DFT results

r2SCAN+rVV10 gives KPbLaF6 in P-6 a net magnetic moment of 0.00 μB per formula unit.

v2-sregTM predicts that MnFe2In in Fm-3m (remark: another spin order may be lower) has a total spin moment of 2.03 μB per formula unit.

r2SCAN meta-GGA predicts that SmRhSb in Pnma (remark: 4f moments left out) has a total spin moment of 0.00 μB/formula unit.

r2SCAN+rVV10 gives Lu4Bi3Te in Pm-3m a net magnetic moment of 0.00 μB/formula unit.

r2SCAN meta-GGA gives BaTaN2 in P4/nmm a magnetic moment per formula unit of 0.43 μB.

r2SCAN meta-GGA gives SrMnO3 in Pm-3m a magnetic moment of 0.00 μB per formula unit.

r2SCAN meta-GGA gives CaBe2P2 in P-3m1 a magnetic moment of 0.00 μB/formula unit.

DFT (PBEsol) gives MnSe in P63/mmc (remark: not the ground state) a magnetic moment of 3.76 μB/formula unit.